{"compound": "gamma-N4Si3", "space_group": "Fd-3m, cubic", "system": "Si-site As (AsSi), lattice site 8a (0.12 0.12 0.12), growth environment most favourable for its incorporation", "method": "r2SCAN with HSE06 band edges", "remark": "further charges may be stable", "formation energy in the +1 charge state with the Fermi level at the valence band maximum [eV]": 0.54, "formation energy in the -1 charge state with the Fermi level at the valence band maximum [eV]": 8.95, "formation energy in the -2 charge state with the Fermi level at the valence band maximum [eV]": 13.77, "formation energy in the -3 charge state with the Fermi level at the valence band maximum [eV]": 19.26}
{"compound": "Pb2CdSnS4 (lead cadmium tin sulfide)", "space_group": "R-3m, rhombohedral", "method": "evGW@r2SCAN", "computed energy gap [eV]": 0.8}
{"compound": "NbTa2C2 (niobium tantalum carbide)", "space_group": "R-3m, rhombohedral", "system": "using the NbV2C2 cell parameters", "method": "HSE06", "lowest q = 0 optical phonon frequency ν_opt (minus sign if imaginary) [cm-1]": 143.1}
{"compound": "AgTeO4", "space_group": "Pca21", "method": "r2SCAN", "rate of change of the band gap with pressure [meV/GPa]": 11.8, "computed dE_g/d ln V [eV]": -1.21, "computed direct-gap volume deformation potential aV [eV]": -1.22, "log-log slope of magnetic moment versus volume": 0.03, "bulk modulus under hydrostatic loading [GPa]": 102}
{"compound": "I3IrTe6", "space_group": "R-3c, rhombohedral", "system": "temperature: 600, bands: hse06, carriers: holes, doping: 19", "method": "perturbation theory (r2SCAN)", "AMSET input high-frequency relative permittivity": 12.3}
{"compound": "CSScY", "space_group": "R3m, rhombohedral", "method": "r2SCAN", "shortest Sc–C bond length [Å]": 2.41, "shortest Y–C bond length [Å]": 2.47, "shortest Sc–S bond length [Å]": 2.67}
{"compound": "Ta5Nb3O20 (tantalum niobium oxide)", "space_group": "C2/m, monoclinic", "system": "(001) surface", "method": "r2SCAN", "surface ionisation energy [eV]": 5.9}
{"compound": "Mg3V2O8", "space_group": "Cmce", "system": "Bi substituting for Mg (site 2 of 2), 1 in 6", "method": "r2SCAN+D3(BJ)", "total spin moment ms of the cell [μ_B]": 1, "maximum site-projected spin moment [μ_B]": 0.412}
{"compound": "InGa2AlSb4", "space_group": "Amm2", "method": "HSE06", "average distance d_avg from Ga to the 4 nearest atoms [Å]": 2.676}
{"compound": "rhombohedral Cr2S3", "system": "evaluated at temperature T = 600 K", "method": "r2SCAN", "lattice thermal conductivity [W/mK]": 7.1, "lattice thermal conductivity without isotope scattering [W/mK]": 7.1, "lattice thermal conductivity κL for 100 nm grains [W/mK]": 4.9, "phonon thermal diffusivity Dph [mm²/s]": 3.1, "heat capacity at constant volume (Cv) [MJ/(m³ K)]": 2.32, "heat-capacity-weighted anharmonic linewidth-to-frequency ratio in percent": 1.3}
{"compound": "Ba2Ga7Sn", "space_group": "P-4m2", "method": "PBEsol+SOC", "Tc (μ* = 0.10) [K]": 0.51, "Tc (μ* = 0.16) [K]": 0.00}
{"compound": "intermetallic GdPtSn", "space_group": "P-62m, hexagonal", "method": "r2SCAN", "shear modulus [GPa]": 56.5, "E [GPa]": 146, "Poisson's coefficient ν": 0.29, "theoretical density [g/cm^3]": 11.8, "bulk modulus under hydrostatic loading [GPa]": 116, "A^U": 0.15}